Simulation summary

crystal, symmetry, functional, remark, result
HfS₂, Fd-3m, r2SCAN+D3(BJ), -, volume of the conventional unit cell (48 atoms) 1086 Å³
Ni₃Er₂Si₅, Ibam, r2SCAN, -, volume of the conventional unit cell 584.0 Å³; number of atoms in the cell 40
TeSe₂, P-3m1, rev-vdW-DF2, -, cell volume V 81.00 Å³; number of atoms in the cell 3; volume per atom 27.00 Å³
ordered InSe₀.₅S₀.₅, Cm, PET-OMAD-S+D3(BJ) (machine-learned potential), -, cell volume (24 atoms) 622.1 Å³
C16H10ZnN4S4, C2, MACE-MPA-0+D3(BJ) (machine-learned potential), doubtful: it relaxed to a cell whose proportions differ from the given one's by over 8%, unit-cell volume (Z = 2) 868.6 Å³; volume per atom 12.41 Å³
ZnAg, P4/mmm, TPSS, -, conventional cell volume (Z = 1) 30.70 Å³
LuNiC2, Amm2, AM05, -, unit cell volume (Z = 2) 89.60 Å³; volume per atom 11.20 Å³
AlYb₃O, Pm-3m, r2SCAN, -, unit-cell volume (5 atoms) 105.5 Å³
Al₂BeO₄, Fd-3m, r2SCAN, -, volume of the unit cell (56 atoms) 455.3 Å³
Ga₂SeS, R3m, LDA, -, cell volume (hexagonal axes) 265.8 Å³; number of formula units Z 3
beta-NaFeO2-type ZnGeN₂, -, PBE, -, conventional cell volume 188.4 Å³; number of atoms in the cell 16
MgZnS2, P3m1, r2SCAN, -, unit-cell volume 84.51 Å³; number of atoms in the cell 4
Pd7AuAl8, Cm, BEEF-vdW, -, conventional cell volume 514.7 Å³; number of atoms in the cell 32
FeRuTiGe, F-43m, PBEsol, -, cell volume V 203.4 Å³; number of formula units Z 4; volume per atom 12.71 Å³
AuRu₂Sc₃, P4/mmm, PBEsol, -, unit cell volume (Z = 1) 100.6 Å³
Al₂InP₂As, Imm2, PET-OMAD-S (machine-learned potential), -, cell volume 273.4 Å³; number of atoms in the cell 12; volume per atom 22.78 Å³